DFT results

PET-MAD-S 1.6 (machine-learned potential) gives AgZnSH (space group R-3m, #166) a lowest Γ-point phonon frequency excluding acoustic modes (imaginary reported as negative) of -94.02 1/cm.
DFT (PBEsol) predicts that Hf4In2CO (space group P-3m1) has a lowest Γ-point phonon frequency excluding acoustic modes (imaginary reported as negative) of 48.91 1/cm.
DFT (r2SCAN) predicts that BaAuSn (space group P6$_{3}$/mmc, #194) (+1.5% (11-20) biaxial strain, out-of-plane dimension fixed) has a lowest Γ-point phonon frequency excluding acoustic modes (imaginary reported as negative) of 36.75 1/cm.
DFT (PBEsol) gives Mg$_{2}$PdO$_{4}$ (space group Cmmm, #65) a lowest Γ-point phonon frequency excluding acoustic modes (imaginary reported as negative) of 166.8 1/cm, a mean clamped-ion dielectric constant of 4.853, a directionally averaged lattice thermal conductivity κ$_{L}$ at 300 K of 24.48 W m-1 K-1, a κ$_{l}$,avg (300 K, no isotope scattering) of 25.83 W m-1 K-1 and a directionally averaged long-wavelength refractive index of 2.203.
PET-OMat-S (machine-learned potential) predicts that Ni$_{3}$Sb (space group I4/mmm, #139) has a lowest Γ-point phonon frequency excluding acoustic modes (imaginary reported as negative) of 137.9 1/cm.
DFT (PBEsol) predicts that LaLiBi$_{2}$ (space group P4/nmm, #129) (lattice parameters set to LaPdBi$_{2}$ values) has a lowest Γ-point phonon frequency excluding acoustic modes (imaginary reported as negative) of 49.35 1/cm.
DFT (r2SCAN) gives ordered CdSe$_{0.2}$Te$_{0.8}$ (space group R3m, #160) (biaxial ε$_{∥}$ = -2%, (0001) plane) a lowest Γ-point phonon frequency excluding acoustic modes (imaginary reported as negative) of 20.41 1/cm.
DFT (r2SCAN) predicts that ZnIn$_{4}$N$_{4}$S (space group R3m, #160) has a lowest Γ-point phonon frequency excluding acoustic modes (imaginary reported as negative) of 43.39 1/cm.
optPBE-vdW gives PtTe$_{5}$ (space group Cmmm, #65) (at a pressure of 3 GPa) a lowest Γ-point phonon frequency excluding acoustic modes (imaginary reported as negative) of 31.34 1/cm.
HSE06+D3 gives NaInP2Se3S3 (space group P1) (on the lattice of NaAlP2Se3S3) a lowest Γ-point phonon frequency excluding acoustic modes (imaginary reported as negative) of 39.80 1/cm.
SevenNet-l3i5 (machine-learned potential) gives LaTiFe2Ge2 (space group P-3m1) a lowest Γ-point phonon frequency excluding acoustic modes (imaginary reported as negative) of 63.32 1/cm.
PET-MAD-S 1.6 (machine-learned potential) predicts that ScAuS2 (space group R3m) has a lowest Γ-point phonon frequency excluding acoustic modes (imaginary reported as negative) of -74.58 1/cm.
MACE-MPA-0 (machine-learned potential) gives LiAu$_{5}$ (space group P2/m, #10) a lowest Γ-point phonon frequency excluding acoustic modes (imaginary reported as negative) of 55.19 1/cm.
DFT (PBEsol) gives BeHgZnS$_{3}$ (space group Imm2, #44) (biaxial ε$_{∥}$ = -1.5%, (100) plane) a lowest Γ-point phonon frequency excluding acoustic modes (imaginary reported as negative) of 36.70 1/cm.
DFT (PBEsol) gives MgRh$_{2}$NiC (space group P4/mmm, #123) (biaxial ε$_{∥}$ = -2.4%, (110) plane) a lowest Γ-point phonon frequency excluding acoustic modes (imaginary reported as negative) of 70.41 1/cm.
WC predicts that MgCd$_{2}$Bi$_{2}$ (space group P-3m1, #164) has a lowest Γ-point phonon frequency excluding acoustic modes (imaginary reported as negative) of 37.45 1/cm.